At the MACE-MPA-0 (machine-learned potential) level, PdPt3Ni4Ge2Si2 (I4mm) shows a cell volume V (24 atoms) of 321.1 Å³ and a volume per atom of 13.38 Å³.
According to PBEsol, tetragonal Ga2TaNbO8 (I-42d) has a volume of the unit cell of 584.1 Å³ and a number of formula units Z of 4.
According to SevenNet-0+D3(BJ) (machine-learned potential), rhombohedral Cs2HF (R-3m) has a unit cell volume (hexagonal axes, 12 atoms) of 366.4 Å³.
At the PBEsol level, rock-salt SrS (Fm-3m) shows a cell volume V of 213.5 Å³ and a number of atoms in the cell of 8.
At the r2SCAN level, cubic MgPd4In3 (Im-3m) shows a volume of the unit cell of 272.5 Å³ and a number of formula units Z of 2.
According to MACE-MPA-0 (machine-learned potential), AuBiOS (Cmme) has a volume of the unit cell of 299.3 Å³ and a number of formula units Z of 4.
At the PBEsol level, K2NbRuO6 (Fm-3m) shows a unit cell volume of 480.6 Å³ and a number of formula units Z of 4.
At the PBE level, orthorhombic sodium tantalate (Pnma) shows a unit cell volume of 242.2 Å³, a number of atoms in the cell of 20 and a volume per atom of 12.11 Å³.
According to r2SCAN, trigonal Hf2RhCu3Al2 (P3m1) has a volume of the unit cell (Z = 1) of 123.1 Å³.
According to PBE, hexagonal Hf2NiZn3 (P63/mmc) has a unit cell volume of 389.3 Å³ and a number of atoms in the cell of 24.
At the r2SCAN+rVV10 level, rhombohedral Sc2SeTe2 (R-3m) shows a volume of the unit cell (hexagonal axes, Z = 3) of 411.8 Å³ and a volume per atom of 27.46 Å³.
At the MACE-MPA-0 (machine-learned potential) level, rhombohedral CsLuS2 (R-3m) shows a conventional cell volume (hexagonal axes, 12 atoms) of 338.5 Å³.
According to r2SCAN, In3BAsSb3 (Pm) has a unit cell volume of 232.0 Å³ and a number of atoms in the cell of 8.
At the r2SCAN level, Ag2GeSeTe2 (Cmc21) shows a unit cell volume of 705.6 Å³, a number of formula units Z of 4 and a volume per atom of 29.40 Å³.
At the r2SCAN level, triclinic La4Zn2NbVO12 (P-1) shows a conventional cell volume of 253.8 Å³ and a number of atoms in the cell of 20.
At the vdW-DF2 level, rhombohedral ZnAl4P4S (R3m) shows a cell volume (hexagonal axes) of 647.8 Å³ and a number of atoms in the cell of 30.
According to HSE06+D3, monoclinic CCl3F3Si (C2/m) has a unit cell volume (Z = 4) of 702.8 Å³ and a volume per atom of 21.96 Å³.
At the r2SCAN level, orthorhombic AcGaGeO5 (Pbam) shows a unit cell volume (Z = 4) of 401.6 Å³.
At the r2SCAN level, Zr2AuAl (P4/mmm) shows a unit cell volume of 77.16 Å³ and a number of atoms in the cell of 4.
According to PET-MAD-S 1.6 (machine-learned potential), trigonal ordered Fr3TeSe0.5S0.5 (P3) has a unit cell volume of 470.1 Å³, a number of atoms in the cell of 10 and a volume per atom of 47.01 Å³.
According to PBE, LaLuCu2O4 (C2/m) has a unit cell volume of 263.0 Å³, a number of atoms in the cell of 16 and a volume per atom of 16.44 Å³.
At the r2SCAN level, tetragonal Ac3O4At (P4/mmm) shows a unit-cell volume of 189.7 Å³, a number of formula units Z of 1 and a volume per atom of 23.71 Å³.
According to PBEsol, orthorhombic Cr2Fe (Cmcm) has a unit-cell volume (Z = 4) of 131.6 Å³.
At the LDA level, Mo2As2O (R-3m) shows a unit cell volume (hexagonal axes) of 287.0 Å³ and a number of formula units Z of 3.